With r2SCAN+rVV10, we obtain for P63/mmc CuAlO2(10-10) on Pm-3m BaSnO3(100) a work of separation of 1.18 J/m², a shortest distance across of 1.99 Å and an interface dipole of 1.20 eV.
Calculations on Pb₂O₃ (100) deposited on hexagonal Si₃N₄ (101̄0) with r2SCAN+rVV10 yield a work of separation of 1.74 J/m², a shortest distance across of 1.61 Å and an interface dipole of -1.26 eV.
Calculations on Ag (001) on a TaN-ended TaN (112̄1) (ε-TaN structure) substrate with r2SCAN+rVV10 yield a work of separation of 2.02 J/m², a work of adhesion (at most twice the metal's surface energy) of 2.02 J/m², a contact angle of 56.1 degrees and a spacing of 2.17 Å.
With r2SCAN+rVV10, we obtain for AuSn (101̄0) deposited on Ag₂F (101̄0) a work of separation of 1.54 J/m², a shortest distance across of 2.14 Å and a contact potential of -0.579 eV.
With r2SCAN+rVV10, we obtain for Ru (0001) on a PbF₂ (111) (fluorite type) substrate (remark: this method failed a lab check: a work of adhesion's change between two substrates) a work of separation of 0.90 J/m², a work of adhesion (at most twice the metal's surface energy) of 0.90 J/m² and a contact angle of 136 degrees.
With r2SCAN+rVV10, we obtain for Au (111) deposited on TiB₂ (101̄1) a work of separation of 2.73 J/m², a shortest distance across of 2.14 Å and a contact potential of 0.568 eV.
Calculations on ZrRu (100) deposited on Cu₃PSe₄ (110) with r2SCAN+rVV10 (remark: this method failed a lab check: work of separation) yield a work of separation of 3.13 J/m².
With r2SCAN+rVV10, we obtain for Zr (0001) deposited on AuSn (101̄0) a work of separation of 2.81 J/m², a shortest distance across of 2.84 Å and a contact potential of 0.00 eV.
With r2SCAN+rVV10, we obtain for TaNi₂ (110) deposited on TiS₂ (0001) (remark: this method failed a lab check: work of separation) a work of separation of 2.17 J/m².
Calculations on Sn (110) deposited on Ni₂In₃ (101̄0) with r2SCAN+rVV10 yield a work of separation of 2.07 J/m², a shortest distance across of 2.59 Å and a contact potential of 0.289 eV.
With r2SCAN+rVV10, we obtain for SnSe (100) [Pnma] deposited on NaBiO₃ (0001) a work of separation of 0.38 J/m², a shortest distance across of 2.90 Å and an interface dipole of 0.70 eV.
Calculations on Sr (001) on a TiC (001) (rock salt type) substrate with r2SCAN+rVV10 yield a work of separation of 1.28 J/m², a work of adhesion (at most twice the metal's surface energy) of 0.84 J/m², a contact angle of 0 degrees and a spacing of 2.58 Å.
Calculations on Mo₂GaC (0001) deposited on ZrB₁₂ (111) with r2SCAN+rVV10 yield a work of separation of 6.86 J/m², a shortest distance across of 2.36 Å and a contact potential of -1.31 eV.
Calculations on P42/nmc HfO2(100) on P-4m2 AlGaAs2(100) [zincblende (110)], fit 2 with r2SCAN+rVV10 yield a work of separation of 1.25 J/m², a shortest distance across of 1.71 Å and an interface dipole of -1.71 eV.
Calculations on a stack of two CdInGaS₄ monolayers with r2SCAN+rVV10 (remark: this method failed a lab check: work of separation) yield a work of separation of 0.260 J/m².
With r2SCAN+rVV10, we obtain for TmTl (110) deposited on tetragonal YSi₂ (001) a work of separation of 1.86 J/m², a shortest distance across of 2.66 Å and a contact potential of -0.55 eV.